First-principles data

Within r²SCAN, the (10-10) face of Cd<sub>2</sub>SeS in #156 is found to have a specific surface energy of 0.37 J/m².
Zr<sub>6</sub>PtBiSb in #174 was studied in GGA-PBEsol, where its formation energy from the elements equals -0.68 eV per atom.